Computed values

rutile MoO2 (P42/mnm) / r2SCAN / bandwidth of spin-wave excitations 411 meV